DFT results

Ti$_2$VSn$_2$S$_{10}$ (space group No. 12), nanosheet, thickness 1 layer by HSE06+D3(BJ) (remark: doubtful: this k-mesh is coarse for a metal) => surface ionization potential 6.74 eV
AgMgF3 (space group R-3c), (01-12) surface, ending in F over Mg, from the bulk band edges by DFT-HSE06 => surface ionization potential 7.50 eV
AgCd$_2$InSe$_4$ (space group No. 121), (101) face, outermost layer half a plane of Ag, subsurface Se, from the bulk band edges by DFT-HSE06 => surface ionization potential 6.08 eV
RbInP$_2$O$_7$ (space group No. 14), (001) face, outermost layer half a plane of O, subsurface O, from the bulk band edges by DFT-r2SCAN => surface ionization potential 7.59 eV
Mg2Cd2Te3Se (space group C2), (100) surface, ending in Cd (out of MgCd) over 2 Te, MgCd and TeSe, from the bulk band edges by r2SCAN+rVV10 => surface ionization potential 5.71 eV
TaSb$_3$O$_7$ (space group No. 2), (10-1) face by r2SCAN+rVV10 => surface ionization potential 5.20 eV
ordered Hg$_{0.25}$Cd$_{0.75}$Te (space group No. 215), (100) face, outermost layer Hg (out of HgCd), subsurface 2 Te, from the bulk band edges by r2SCAN+rVV10 => surface ionization potential 5.23 eV
Ba$_3$Nb$_2$O$_2$(PO$_4$)$_4$ (space group No. 2), (010) face, outermost layer half a plane of BaO$_2$, subsurface O, from the bulk band edges by DFT-r2SCAN => surface ionization potential 6.62 eV
wurtzite ZnSe, (10-10) face, outermost layer ZnSe, subsurface ZnSe, from the bulk band edges by DFT-HSE06 => surface ionization potential 6.29 eV; vs experimental value: ZnSe (phase not stated): surface ionisation energy = 6.82 eV (photothreshold)
RaCd2P2 (space group P-3m1), (11-20) surface, 4.4 Å film by DFT-r2SCAN => surface ionization potential 3.87 eV
AgGaGeO$_4$ (space group No. 82), (112) face, outermost layer half a plane of O, subsurface 2 O and AgGaGe, from the bulk band edges by DFT-HSE06 => surface ionization potential 8.28 eV
MgCuAs (space group P63mc), (10-10) surface, 10.6 Å film by HSEsol => surface ionization potential 4.52 eV